First-principles data

compound & space group & functional & remark & result \\
\hline
Co2Sn2Si & P-3m1, No. 164 & r²SCAN & - & volume of the unit cell (5 atoms) 86.59 Å³ \\
Sc6AsSe5 & C2/m, No. 12 & r²SCAN & - & cell volume 491.5 Å³; number of formula units Z 2 \\
CrCu5 & P4/mmm, No. 123 & GGA-PBEsol & not the ground state; doubtful & volume of the conventional unit cell 67.77 Å³; number of formula units Z 1 \\
cubic PbZrO3 & Pm-3m & r²SCAN & - & volume of the conventional unit cell (5 atoms) 71.63 Å³ \\
YAgHgCd & F-43m, No. 216 & r²SCAN & - & volume of the unit cell (Z = 4) 346.9 Å³ \\
Pb2ZnSnTe4 & P2/m, No. 10 & N12 & - & volume of the conventional unit cell (8 atoms) 243.3 Å³ \\
BaV4O9 & P2/c, No. 13 & r2SCANh & - & unit cell volume 334.3 Å³; number of formula units Z 2 \\
alpha-quartz SiO2 & - & r²SCAN & doubtful & cell volume 113.9 Å³; number of formula units Z 3 \\
Zn3CdSTe3 & R3m, No. 160 & Stillinger-Weber (force field) & - & volume of the unit cell (hexagonal axes) 657.7 Å³; number of formula units Z 3 \\
GeSc2Se2Te2 & Imm2 & GGA-PBEsol & - & volume of the conventional unit cell 360.5 Å³; number of atoms in the cell 14; volume per atom 25.75 Å³ \\
Ca6PtAg & Amm2, No. 38 & r²SCAN & - & volume of the unit cell 518.8 Å³; number of formula units Z 2 \\
Ru2Mo2Si3Ge & P4mm, No. 99 & BEEF-vdW & - & unit cell volume 109.9 Å³; number of formula units Z 1 \\
HfTi3Sn2 & Amm2, No. 38 & PET-OMAD-S (machine-learned potential) & - & conventional cell volume (12 atoms) 224.7 Å³; volume per atom 18.72 Å³ \\
Mg6BiSb3 & Cm, No. 8 & GGA-PBEsol & - & volume of the unit cell 524.6 Å³; number of atoms in the cell 20 \\
CuMg4V2O10 & P1, No. 1 & HSE & - & unit cell volume (34 atoms) 374.0 Å³; volume per atom 11.00 Å³ \\
Ge2SSe & Pmc21 & rev-vdW-DF2 & - & conventional cell volume 177.6 Å³; number of atoms in the cell 8; volume per atom 22.20 Å³ \\
rutile NbO2 & P42/mnm & PET-OMat-S (machine-learned potential) & - & volume of the conventional unit cell (Z = 2) 73.70 Å³ \\
Cu2CoAl4 & P4/mmm, No. 123 & MACE-MPA-0 (machine-learned potential) & - & unit cell volume (7 atoms) 97.20 Å³ \\
Cu2TeI & P4mm, No. 99 & r2SCAN+rVV10 & - & unit-cell volume 100.2 Å³; number of atoms in the cell 4; volume per atom 25.05 Å³ \\
Cs3CuZn2F9 & C2/m, No. 12 & r2SCAN+U & - & unit cell volume (30 atoms) 472.8 Å³; volume per atom 15.76 Å³ \\
CsFeMo2O8 & P-3m1, No. 164 & r2SCAN+U & - & conventional cell volume (Z = 1) 227.9 Å³; volume per atom 18.99 Å³ \\
YSH & P63/mmc & PET-OMat-S (machine-learned potential) & - & unit cell volume 91.10 Å³; number of formula units Z 2 \\
PdP2 & C2/c, No. 15 & r2SCAN+rVV10 & - & cell volume 200.2 Å³; number of formula units Z 4 \\
Sr2HfRuO6 & I4/m & MACE-MPA-0 (machine-learned potential) & - & unit cell volume (20 atoms) 265.4 Å³; volume per atom 13.27 Å³ \\